First-principles data

| formula | method | remark | result |
|---|---|---|---|
| Si3N4 (0001) (P63/m)/ZnS (0001)A (P63mc) [4H polytype] heterostructure | r2SCAN+rVV10 with HSE06 band edges | - | conduction band offset ΔEc (positive if lower in ZnS) 3.53 eV |
| ZnTe (110) (F-43m)/InP (110) (F-43m) heterostructure | r2SCAN+rVV10 with dielectric-dependent hybrid r2SCAN band edges | this method missed its lab check | conduction band offset ΔEc (positive if lower in InP) 0.98 eV |
| ZnSe (100) (F-43m)/AlAs (100) (F-43m) heterostructure, fit 2 | r2SCAN+rVV10 with dielectric-dependent hybrid r2SCAN band edges | this method missed its lab check | conduction band offset ΔEc (positive if lower in AlAs) 0.28 eV |
| R3m Sb2TeSe2(0001) on R-3m B(01-12) | r2SCAN+rVV10 with HSE06 band edges | - | conduction band offset ΔEc (positive if lower in B) -1.40 eV |